First-principles data

When ScGa2AlN4 (#156) is calculated with DFT-LDA, the unit-cell volume is 92.51 Å³ and the number of formula units Z is 1.
We ran DFT (PBEsol) on AuInSe4 (#12) and found that its unit cell volume is 275.1 Å³ and its number of formula units Z is 2.
When AuAg2Sn (P3m1) is calculated with DFT-LDA, the unit-cell volume is 73.34 Å³ and the number of formula units Z is 1.
We ran r2SCAN+U on ZrV2O6 (Cm) and found that its unit cell volume (18 atoms) is 203.2 Å³ and its volume per atom is 11.29 Å³.
When Li2SrGeSe4 (#121) is calculated with r2SCAN meta-GGA, the unit-cell volume (Z = 2) is 388.5 Å³ and the volume per atom is 24.28 Å³.
We ran HSE12s on ruthenium(IV) sulfide (#136) and found that its cell volume V is 101.1 Å³ and its number of atoms in the cell is 6.
When HfGeSe4 (I41/a) is calculated with r2SCAN meta-GGA, the volume of the unit cell is 547.9 Å³ and the number of atoms in the cell is 24.
We ran PBEsol0 on Ca4Ag4Bi3Sb (Pm) and found that its unit-cell volume is 303.8 Å³ and its number of atoms in the cell is 12.
When Ag3PS4 (I-42m) is calculated with r2SCAN meta-GGA, the volume of the conventional unit cell is 347.4 Å³ and the number of atoms in the cell is 16.
When VOF3 (P41) is calculated with PBE+D3(BJ), the unit cell volume is 256.5 Å³ and the number of atoms in the cell is 20.
We ran r2SCAN+rVV10 on AcHI2 (#160) and found that its unit cell volume (hexagonal axes, Z = 3) is 391.4 Å³.
We ran MACE-MPA-0 (machine-learned potential) on BiGaAsSb (R3m) and found that its unit-cell volume (hexagonal axes) is 308.9 Å³ and its number of formula units Z is 3.
We ran r2SCAN meta-GGA on Ta2Nb3W3 (#71) and found that its conventional cell volume is 274.1 Å³ and its number of formula units Z is 2.
When Mg2Ga2S5 (#164) is calculated with r2SCAN+rVV10, the cell volume (Z = 1) is 178.5 Å³ and the volume per atom is 19.84 Å³.
We ran DFT (PBEsol) on ScTi2Co3 (#123) and found that its volume of the unit cell (Z = 1) is 79.63 Å³ and its volume per atom is 13.27 Å³.
We ran r2SCAN meta-GGA on Be3AlN3 (#160) and found that its unit cell volume (hexagonal axes, Z = 3) is 165.5 Å³ and its volume per atom is 7.880 Å³.
When Ba3Sr4O7 (#71) is calculated with DFT (PBEsol), the cell volume is 518.2 Å³ and the number of formula units Z is 2.
We ran r2SCAN meta-GGA on WMoIrPt (#25) and found that its unit-cell volume is 60.11 Å³ and its number of formula units Z is 1.
When Ni2Ag3 (R-3m) is calculated with DFT (PBEsol), the unit cell volume (hexagonal axes) is 212.6 Å³, the number of formula units Z is 3 and the volume per atom is 14.17 Å³.
When Eu2SiN2O2 (#164) is calculated with r2SCAN meta-GGA, the cell volume (7 atoms) is 112.3 Å³.
When TiNbAlC (#186) is calculated with r2SCAN meta-GGA, the volume of the unit cell is 113.3 Å³ and the number of atoms in the cell is 8.
When LiAg3I4 (#12) is calculated with DFT (PBE), the unit-cell volume is 464.4 Å³ and the number of formula units Z is 2.
When Fe3Co4Ga (#123) is calculated with r2SCAN meta-GGA, the unit cell volume (Z = 1) is 91.76 Å³.
When Ga2Al4AsBi5 (#156) is calculated with DFT-LDA, the volume of the conventional unit cell (12 atoms) is 359.5 Å³ and the volume per atom is 29.96 Å³.
When Ba3Ca3Bi2SbH3 (#155) is calculated with B1WC, the unit-cell volume (hexagonal axes) is 1007 Å³ and the number of formula units Z is 3.
When AgMg3Zn2 (#38) is calculated with HISS, the unit cell volume (12 atoms) is 217.6 Å³ and the volume per atom is 18.14 Å³.
We ran r2SCAN+U on Fe3PaO8 (#65) and found that its unit cell volume (Z = 2) is 276.2 Å³ and its volume per atom is 11.51 Å³.
When La2GaO2 (I4/mmm) is calculated with HSEsol+SOC, the cell volume (Z = 2) is 215.4 Å³ and the volume per atom is 21.54 Å³.
When thallium metaperiodate (#88) is calculated with DFT (PBEsol), the conventional cell volume is 432.6 Å³, the number of formula units Z is 4 and the volume per atom is 18.02 Å³.
When CoAl4 (R-3m) is calculated with DFT-LDA, the cell volume (hexagonal axes, 15 atoms) is 212.6 Å³ and the volume per atom is 14.17 Å³.
We ran DFT-LDA on Mg2ZnS2Te (#36) and found that its cell volume is 577.7 Å³ and its number of atoms in the cell is 24.
When La4YSe5 (I4/mmm) is calculated with PET-OMAD-S (machine-learned potential), the unit cell volume is 529.8 Å³ and the number of formula units Z is 2.